Crystal & Symmetry & Method & Result \\
\hline
ThZrGe₂O₈ & I-4m2 & r²SCAN & unit cell volume (24 atoms) 313.7 Å³ \\
PbSnS₂ & P4/mmm & LDA & volume of the conventional unit cell (Z = 1) 96.67 Å³ \\
InAlGa2As2P2 & Pm & HSE06 & cell volume (8 atoms) 182.5 Å³ \\
Ag₂ZnSiO₄ & C2/m & MACE-MPA-0 (machine-learned potential) & conventional cell volume 191.2 Å³; number of atoms in the cell 16 \\
Y₂InCu₃O₆ & C2/m & r²SCAN & volume of the conventional unit cell 355.4 Å³; number of atoms in the cell 24 \\
PbGe₄SeTe₄ & I4/mmm & rev-vdW-DF2 & conventional cell volume (Z = 2) 567.5 Å³ \\
LaMg2I7 & C2/m & HSE06+D3 & volume of the unit cell (Z = 4) 1378 Å³ \\
rock-salt calcium monoselenide & Fm-3m & LDA & unit cell volume 195.4 Å³; number of formula units Z 4 \\
V₂MoO₈ & Cmm2 & r²SCAN+rVV10 & unit cell volume 283.1 Å³; number of formula units Z 2 \\
InCuGa₂O₄ & P-6m2 & GGA-PBE & cell volume 99.63 Å³; number of atoms in the cell 8 \\
InAgO & C2/m & r²SCAN & cell volume V (24 atoms) 469.8 Å³; volume per atom 19.57 Å³ \\
ordered PbZr₀.₅Ti₀.₅O₃ & Imm2 & LDA & volume of the unit cell (20 atoms) 258.9 Å³ \\